Computed values

ScTi4N in C2/c, monoclinic; r2SCAN; unit-cell volume (Z = 4): 385.7 Å³
CoAg3Al3 in R3m, rhombohedral; PBEsol; unit-cell volume (hexagonal axes): 319.5 Å³; number of formula units Z: 3; volume per atom: 15.21 Å³
Li2MgMn3O8 in R-3m, rhombohedral; PBE; unit-cell volume (hexagonal axes, Z = 3): 423.9 Å³; volume per atom: 10.09 Å³
RbNaPtTe2 in Pmmn; r2SCAN+rVV10; unit-cell volume (10 atoms): 305.0 Å³; volume per atom: 30.50 Å³
RhIr2Te6 in C2/m; LDA; unit-cell volume (Z = 2): 425.2 Å³
ordered ZnS0.5Se0.5 in P3m1, trigonal; PBEsol; unit-cell volume: 249.5 Å³; number of atoms in the cell: 12; volume per atom: 20.80 Å³
C40 NbSi2 in P6222; PBE; unit-cell volume (Z = 3): 132.7 Å³; volume per atom: 14.74 Å³
Be2NiSiS4 in Pmn2_1, orthorhombic; PBE; unit-cell volume (16 atoms): 247.2 Å³
Ti4AlSb in P-1, triclinic; r2SCAN; unit-cell volume: 103.9 Å³; number of atoms in the cell: 6
Na2TiF6 in P-31m, trigonal; SCAN; unit-cell volume (9 atoms): 114.1 Å³
C22H15F2O6P in P1, triclinic; r2SCAN+D3(BJ); unit-cell volume (Z = 1): 489.0 Å³; volume per atom: 10.63 Å³
SnGe in C2/m; revTPSS; unit-cell volume: 180.0 Å³; number of formula units Z: 4; volume per atom: 22.50 Å³